First-principles data

Formula & Symmetry & Theory & Result \\
\hline
rhombohedral CaScMg₂Au₄ & R3̄m & r2SCAN & elastic constant C11 128 GPa; elastic constant C12 67.3 GPa; elastic constant C13 59.9 GPa; elastic constant C33 79.5 GPa; elastic constant C44 25.9 GPa; elastic constant C14 -7.5 GPa \\
hexagonal Ru₅Si₃ & P6₃/mcm & r2SCAN & reflectance at 450 nm 53 %; reflectance at 550 nm 50 %; reflectance at 633 nm 55 %; reflectance at 650 nm 55 % \\